Computed values

[DFT-HSE06] Co2ZnSi (P4/mmm), (110) facet, thickness t = 7.6 Å: density of electronic states g(E) within roughly 0.2 eV on either side of the Fermi level = 0.340 states/eV per atom
[DFT-r2SCAN] Sc2Ir3Al (Cmmm): per-atom electron population of the occupied Sc(3d) states = 1.9, mean energy of the filled scandium 3d states measured from the Fermi level = -3.36 eV, per-atom electron population of the occupied Ir(5d) states = 8.1, mean energy of the filled iridium 5d states measured from the Fermi level = -3.40 eV, per-atom electron population of the occupied Al(3p) states = 2.3, mean energy of the filled aluminum 3p states measured from the Fermi level = -4.45 eV
[DFT-r2SCAN] BaZnSn (P63/mmc): root-mean-square displacement of barium along the c axis at 298 K = 0.113 angstrom, r.m.s. amplitude of thermal vibration of Ba transverse to the c-axis at T = 298 K = 0.110 angstrom, root-mean-square displacement of zinc along the c axis at 298 K = 0.132 angstrom, r.m.s. amplitude of thermal vibration of Zn transverse to the c-axis at T = 298 K = 0.102 angstrom, root-mean-square displacement of tin along the c axis at 298 K = 0.127 angstrom, r.m.s. amplitude of thermal vibration of Sn transverse to the c-axis at T = 298 K = 0.090 angstrom
[DFT-r2SCAN] MnRhGe (Ima2): average Bader volume of Mn = 11.4 Å^3, average Bader volume of Rh = 17.4 Å^3, average Bader volume of Ge = 15.2 Å^3
[PET-OMat-S (machine-learned potential)] TiNbIr2SiGe (P3m1), m/n superlattice, m = 1, n = 1: G_H = 89.85 GPa, Hill-averaged Young's modulus = 236.0 GPa, maximum zone-centre phonon frequency ω_max of the modelled cell = 335.2 cm⁻¹, Voigt-Reuss-Hill Poisson ratio ν_VRH = 0.313, longitudinal sound speed in the polycrystalline material = 5.373 km s⁻¹, isotropic aggregate V_S = 2.802 km s⁻¹
[DFT-r2SCAN] HfRhIrCu (Pmmm): K_0 = 226 GPa
[G0W0 with spin-orbit coupling] TlBi15O8F32 (P1): calculated electronic band gap = 4.8 eV
[DFT-r2SCAN] Zr6TiNb (I4/mmm): logarithmic volume derivative of the magnetic moment = 4.11, bulk modulus (K) = 87.6 GPa
[r2SCAN+rVV10] SrYBr5 (P21/m): energy above hull (E_hull) = 51 meV/atom, E_coh per atom = 4.16 eV atom⁻¹, crystal density = 4.29 g/cm3
[r2SCAN+rVV10] amorphous Al90Sc10 oxynitride with 27% N (remark: a learned potential made the glass): ε_∞ = 3.42, static dielectric constant κ = 10.4
[DFT-HSE06] zinc-blende GaP (F-43m), P vacancy (remark: v_P can rearrange into a lower defect; shallow levels aren't counted): highest stable charge state = 3 e
[DFT-r2SCAN] Sr6Pd5O15 (C2): shear modulus G = 36.7 GPa, Young's modulus = 98.0 GPa, ν = 0.33, crystal density = 5.99 g/cm3, bulk modulus (K) = 96.6 GPa, elastic anisotropy index Aᵁ = 1.3
[DFT-r2SCAN] Ca2Cu3Ga4 (Fmmm): N(E_F) = 0.44 per eV per atom
[HSE06+SOC] ZnGeAsP (Cc): intrinsic thermopower at 900 K with a scattering rate proportional to the density of states = -31 μV K⁻¹
[DFT-r2SCAN] HfIr4Zn2Sn (P4/mmm): ρλ along the worst axis = 29.1 ×10⁻¹⁶ Ω m²
[DFT-r2SCAN] HfZrTiPd4As4 (Pm): ρλ along the worst axis = 375 ×10⁻¹⁶ Ω m²